Computed values

According to PBEsol, BaPtWO6 in P312 (remark: without LO-TO splitting) has a top optical phonon of 743 cm-1. At the r2SCAN level, SrPt₂Sn₂ in P2₁/m, #11 shows an elastic constant (C44) of 26.9 GPa, an elastic constant (C55) of 31.2 GPa, an elastic constant (C66) of 15.0 GPa, an elastic constant (C15) of 8.6 GPa, an elastic constant (C25) of -5.5 GPa and an elastic constant (C35) of 2.1 GPa. At the r2SCAN+rVV10 level, I4/mcm TlInTe2(110) on P-6m2 InSe(0001) shows a work of separation of 0.221 J/m², a shortest distance across of 3.59 Å and an interface dipole of -0.0930 eV. At the r2SCAN+U level, ZnMo₂O₄ in P1̄, #2 shows a field gradient Vzz (Zn) of 15.1 ×10²¹ V/m², a field gradient's asymmetry (Zn) of 0.39, a quadrupole coupling size (Zn) of 44.5 MHz and a highest NQR line (Zn) of 13.0 MHz.